- SnAu2Y (#225): r2SCAN energy above the hull (EAH) 55 meV per atom, E_coh 4.26 eV atom⁻¹, DOS(EF) 0.31 per eV per atom, bare Sommerfeld coefficient 2.92 mJ/(mol K²), ρ_calc 11.65 g/cm^3, energy of formation including the spin-orbit interaction -0.700 eV atom⁻¹
- YAlSe3 (Pm): r2SCAN+rVV10 S_vib(50 K) 24.0 J/(mol K), S_vib(100 K) 64.5 J/(mol K), S_vib(200 K) 129.5 J/(mol K), S_vib(298 K) 174.0 J/(mol K), S_vib(600 K) 257.5 J/(mol K), S_vib(1000 K) 320.5 J/(mol K)
- FeZrC (#189): r2SCAN energy above the hull (EAH) 423 meV per atom, E_coh 6.23 eV atom⁻¹, DOS(EF) 0.36 per eV per atom, bare Sommerfeld coefficient 2.52 mJ/(mol K²), ρ_calc 7.62 g/cm^3
- Sn4Al2Ru (#5): PET-MAD, harmonic, on a structure that the potential relaxed and DFT didn't upper-to-lower edge frequency ratio of the lowest phonon band gap (machine-learning potential, 1 if no gap) 1, EZP (ML potential) 32.8 meV per atom, harmonic lattice entropy at 298 K from ML force field phonons 246.4 J/(mol K)
- Sn2In6Mg3 (#1): r2SCAN E_coh 2.38 eV atom⁻¹, DOS(EF) 0.42 per eV per atom, bare Sommerfeld coefficient 10.8 mJ/(mol K²), ρ_calc 5.97 g/cm^3, energy of formation including the spin-orbit interaction -0.016 eV atom⁻¹
- Sn2ZnEr (#129): r2SCAN (remark: 4f levels left out) energy above the hull (EAH) 31 meV per atom, DOS(EF) 0.38 per eV per atom, bare Sommerfeld coefficient 3.64 mJ/(mol K²), ρ_calc 8.60 g/cm^3, energy of formation including the spin-orbit interaction -0.453 eV atom⁻¹
- Mg2ZnF6 (P-3m1): r2SCAN molar heat capacity at constant volume at 50 K 21.6 J/(mol K), molar heat capacity at constant volume at 100 K 72.9 J/(mol K), molar heat capacity at constant volume at 200 K 151.2 J/(mol K), molar heat capacity at constant volume at 298 K 184.5 J/(mol K), molar heat capacity at constant volume at 600 K 213.3 J/(mol K), molar heat capacity at constant volume at 1000 K 220.5 J/(mol K)
- Zr4CrFe3 (P4/mmm): PBEsol+DMFT linear specific heat coefficient γ 32.280 mJ/(mol K²)